First-principles data

Crystal, Symmetry, Functional, Result
Cu3Au-type RhMn3, -, r²SCAN, "r²SCAN-calculated μ_0M_s 0.80 T; self-consistent anisotropy field Ba at the r2SCAN level 4.7 T; theoretical limit of the maximum energy product (self-consistent r2SCAN) 128 kJ/m³; κ (magnetic hardness, r2SCAN, self-consistent) 1.71"
barium bismuth manganese fluoride (Ba3BiMnF5), No. 166, r²SCAN, r²SCAN-calculated μ_0M_s 0.00 T
intermetallic MnOsIrGa, No. 216, r²SCAN, r²SCAN-calculated μ_0M_s 0.00 T